Pd2Zn3 [No. 166] by HISS -> volume of the conventional unit cell (hexagonal axes) 213.9 Å³, number of formula units Z 3
Mn8Ge [No. 139] by vdW-DF2 -> cell volume V (18 atoms) 212.7 Å³
wurtzite MgTe [P63mc] by vdW-DF-cx -> unit-cell volume (Z = 2) 134.9 Å³, volume per atom 33.73 Å³
Sc4Zn3CuSn4 [Imm2] by PET-OMAD-S (machine-learned potential) -> unit-cell volume 454.8 Å³, number of atoms in the cell 24, volume per atom 18.95 Å³